Calculated properties

When tin(IV) oxide (P3_221, no. 154) is calculated with SevenNet-0+D3(BJ) (machine-learned potential), the volume of the conventional unit cell (9 atoms) is 142.2 Å³. When SnAg8 (I4/mmm, no. 139) is calculated with r²SCAN, the conventional cell volume (18 atoms) is 323.1 Å³.